At the r²SCAN level, tetragonal Ti4VBi2 (space group No. 140) shows a B_0 of 71 GPa. At the r²SCAN level, rhombohedral Cu4InP10 (space group No. 160) shows a partial DOS of Cu 3d states at E_F per eV and Cu atom of 0.24, a partial DOS of In 5s states at E_F per eV and In atom of 0.33, a partial DOS of In 5p states at E_F per eV and In atom of 0.36 and a partial DOS of P 3p states at E_F per eV and P atom of 0.25.